Calculated properties

MS-B86bl run on PdNiIn4 (Fmmm, orthorhombic), Pb_In center, substituted fraction x = 1/16 finished: average DOS within approximately ±0.4 eV of the Fermi level = 0.458 states/eV per atom
Boltzmann equation in r2SCAN+rVV10 run on MgZn2S3 (Cmc21, orthorhombic) finished: proportion of κL due to wave-like phonon tunnelling at 300 K (Boltzmann equation, r2SCAN) = 0.94 %, lattice thermal conductivity anisotropy ratio κ_max/κ_min at 300 K (BTE, r2SCAN) = 1.17, smallest principal value of the lattice thermal conductivity tensor at 300 K from r²SCAN with van der Waals interactions = 14.56 W m⁻¹ K⁻¹, mean phonon Γ/ω at 300 K (r2SCAN BTE) = 1.35 %, mean κ_lat at T = 300 K obtained by solving the phonon Boltzmann equation with r2SCAN force constants = 15.70 W m⁻¹ K⁻¹